Simulation summary

Crystal, Space group, Method, Result
Zn2Pt3Ti2, No. 166, r2SCAN meta-GGA, density of states within about 0.4 eV of the Fermi energy 0.507 states/eV per atom
Mg2Cd4SeSTe4, C2, PET-OMAD-S (machine-learned potential), heat of formation -0.51 eV per atom